Calculated properties

Q: What does DFT-r2SCAN give for FeMn3B4 in Pm, No. 6?
A: The mean Mn–neighbor distance (7 nearest neighbors) is 2.175 Å.